r²SCAN predicts that SnPdTm in P-62m, #189 has a √⟨u_c²⟩ of Tm at 298 K of 0.085 angstrom, a u$_{rms}$ of Tm perpendicular to c at 298 K of 0.085 angstrom, a √⟨u_c²⟩ of Pd at 298 K of 0.102 angstrom, a u$_{rms}$ of Pd perpendicular to c at 298 K of 0.082 angstrom, a √⟨u_c²⟩ of Sn at 298 K of 0.082 angstrom and a u$_{rms}$ of Sn perpendicular to c at 298 K of 0.077 angstrom.

r²SCAN+U gives ScGeMoO6 in P42nm (at 300 K) a third-order force as a percentage of the second-order force for classical thermal displacements of 13, a percent of heat-carrying phonon scattering due to four-phonon processes of 4 and a percentage contribution of tunneling to thermal conductivity of 6.

PBEsol predicts that CoIr$_{4}$Ta$_{3}$ in P4/mmm, #123 (on the lattice of Ta3Ir4Al) has a magnetic moment per atom of 0.31 μ_B/atom.

r²SCAN gives Cu$_{2}$Pd$_{3}$Ti$_{2}$ in C2/m, #12 an orbital-resolved DOS at E$_{F}$ for Ti 3d (eV⁻¹ per Ti atom) of 1.04, an orbital-resolved DOS at E$_{F}$ for Pd 4d (eV⁻¹ per Pd atom) of 0.14 and an orbital-resolved DOS at E$_{F}$ for Cu 3d (eV⁻¹ per Cu atom) of 0.13.

r²SCAN predicts that AlZnBO$_{4}$ in I-4, #82 (at 8 GPa) has a volume strain ε$_{V}$ of -4.530 %.

r²SCAN gives Nb2Co7 in Fmmm a vibrational Helmholtz free energy at 50 K of 35 meV per atom, a vibrational Helmholtz free energy at 100 K of 32 meV per atom, a vibrational Helmholtz free energy at 200 K of 16 meV per atom, a vibrational Helmholtz free energy at 298 K of -10 meV per atom, a vibrational Helmholtz free energy at 600 K of -133 meV per atom and a vibrational Helmholtz free energy at 1000 K of -356 meV per atom.

TM gives PdNiO2 in R-3m a density of electronic states g(E) within roughly 0.2 eV on either side of the Fermi level of 0.629 states/eV per atom and an average Fermi velocity of 2.968 10⁵ m/s.

r²SCAN+rVV10 gives PuO$_{2}$(O$_{2}$)·4H$_{2}$O in C2/c, #15 a magnetic moment per atom of 0.12 μ_B/atom.

r²SCAN+rVV10 gives PtSeS in P3m1, #156 (at 300 K) a third-order force as a percentage of the second-order force for classical thermal displacements of 13, a percent of heat-carrying phonon scattering due to four-phonon processes of 4 and a percentage contribution of tunneling to thermal conductivity of 0.00.

r²SCAN + spin-orbit coupling gives electrons in CaSrBa$_{2}$Te$_{4}$ in P2/m, #10 a S at carrier concentration 1e+18 cm⁻³ and T = 600 K of -578 μV K⁻¹, a S at carrier concentration 1e+19 cm⁻³ and T = 600 K of -381 μV K⁻¹, a S at carrier concentration 1e+20 cm⁻³ and T = 600 K of -194 μV K⁻¹ and a S at carrier concentration 1e+21 cm⁻³ and T = 600 K of -61 μV K⁻¹.

r²SCAN predicts that Fe$_{10}$YLa in Pmmm, #47 has a fractional change in magnetic moment per fractional change in volume of 0.66.

r²SCAN gives Ga$_{4}$Co$_{5}$Mn in R-3m, #166 (remark: the magnetic order is undecided) a largest local moment of 3.28 Bohr magnetons, a magnetization of 0.00 T, an absolute value of the spin polarization at E$_{F}$ of 0.00 % and an energy advantage of parallel spin alignment over the best alternative arrangement of -1 meV per magnetic atom.